First-principles data

When the 151Eu Mössbauer spectrum of EuPdAt4O12 in C2, monoclinic is calculated with r²SCAN, the Eu Mössbauer isomer shift with respect to EuF3 is -9.5 mm/s, the quadrupole coupling eQV_zz at the Eu site is -21.03 mm/s, the EFG V_zz (Eu) is -16.7 ×10²¹ V/m² and the Eu quadrupolar asymmetry parameter η_Q is 0.79.
When the 151Eu Mössbauer spectrum of EuAg2InS4 in I-42m, tetragonal is calculated with r²SCAN, the Eu Mössbauer isomer shift with respect to EuF3 is -10.1 mm/s, the quadrupole coupling eQV_zz at the Eu site is -11.54 mm/s, the EFG V_zz (Eu) is -9.18 ×10²¹ V/m² and the Eu quadrupolar asymmetry parameter η_Q is 0.00.